DFT results

Hg<sub>3</sub>SiTe<sub>2</sub>F<sub>6</sub> (C2/m) was studied in HSE06, where its calculated smallest valence-to-conduction band separation at the same k-point equals 3.35 eV, its calculated band-gap energy (incl. SOC) equals 3.03 eV and its calculated minimum direct band gap with spin-orbit coupling equals 3.28 eV.